{"formula": "NiAs-type MnSe", "sg": "P6₃/mmc", "xc": "HSE06+D3", "conventional cell volume (4 atoms) [Å³]": 76.20, "volume per atom [Å³]": 19.05}
{"formula": "YRhPO", "sg": "P4/nmm", "xc": "r2SCAN", "volume of the unit cell (8 atoms) [Å³]": 124.4}
{"formula": "PtSi2", "sg": "Pa-3", "xc": "r2SCAN", "cell volume V (12 atoms) [Å³]": 203.2}
{"formula": "Mn3FeCo2Ni2", "sg": "C222", "xc": "PBEsol", "remark": "doubtful", "cell volume V (16 atoms) [Å³]": 170.5}